Simulation summary

When FeIrNi₄ in Cmmm, no. 65 is calculated with r²SCAN, the bulk modulus B0 is 229 GPa.
We ran r2SCAN+rVV10 on BrCe₂Ga₂I in P3m1, no. 156 and found that its spontaneous magnetization is 0.066 T and its spin polarisation P(EF) is -6 %.
When a randomly mixed alloy of Ca₃Ge₀.₄₇₆Sn₀.₅₂₄O in Pm3̄m, no. 221 is calculated with r²SCAN, the heat of mixing is 2.8 meV per atom, the ΔH_mix/[x(1 − x)] is 0.057 eV per shared site, the density ρ is 3.58 g/cm³ and the volume in excess of the Vegard's law prediction is 0.0 %.
We ran HLE17 on IrNaSe₂ in R3m, no. 160 and found that its hole effective mass (harmonic mean over directions) is 1.269 m₀.